Crystal & Symmetry & Case & Method & Result \\
\hline
KAuTe$_3$ & #15 & - & HSE06 & calculated smallest valence-to-conduction band separation at the same k-point 1.32 eV; calculated band-gap energy (incl. SOC) 1.09 eV; calculated lowest direct bandgap including spin-orbit interaction 1.26 eV \\
PbGe2Si5 & Cm & on the lattice of Sn2PbSi5 & HISS & calculated band gap 0.60 eV \\
In$_7$AlP$_8$ & #216 & positive charge carriers (holes) & HSE06 + SOC & Seebeck coefficient S at T = 600 K and doping concentration 1e+18 cm⁻³ 632 μV K⁻¹; Seebeck coefficient S at T = 600 K and doping concentration 1e+19 cm⁻³ 435 μV K⁻¹; Seebeck coefficient S at T = 600 K and doping concentration 1e+20 cm⁻³ 245 μV K⁻¹; Seebeck coefficient S at T = 600 K and doping concentration 1e+21 cm⁻³ 89 μV K⁻¹ \\
ZnO & P63mc & - & PBEsol & V/N 11.8 Å³/atom \\
Y2MnAg & P4/mmm & - & r2SCAN & PDOS(E$_F$) of yttrium 4d orbitals per eV per atom of Y 0.91; PDOS(E$_F$) of manganese 3d orbitals per eV per atom of Mn 0.55; PDOS(E$_F$) of silver 4d orbitals per eV per atom of Ag 0.069 \\
InHgGaF$_6$ & #149 & - & SOGGA11-X & strong-absorption edge at α = 10 × 10⁴ cm⁻¹ 4.126 eV; reflectance R at λ = 589 nm 6.474 %; 589 nm refractive index 1.683; k at 589 nm 0.000; 193 nm refractive index 1.763; k at 193 nm 0.016 \\
Ta$_2$Te$_3$ & #12 & - & r2SCAN+rVV10 & vibrational free energy F$_{vib}$ at T = 50 K 23 meV/atom; vibrational free energy F$_{vib}$ at T = 100 K 17 meV/atom; vibrational free energy F$_{vib}$ at T = 200 K -8 meV/atom; vibrational free energy F$_{vib}$ at T = 298 K -44 meV/atom; vibrational free energy F$_{vib}$ at T = 600 K -199 meV/atom; vibrational free energy F$_{vib}$ at T = 1000 K -464 meV/atom \\
Mg$_2$Ag$_2$Ga & #12 & - & r2SCAN & spectral width of the hyperbolic regime 0.00 eV; mean imaginary part of the interband dielectric function from 800 to 2500 nm 48 \\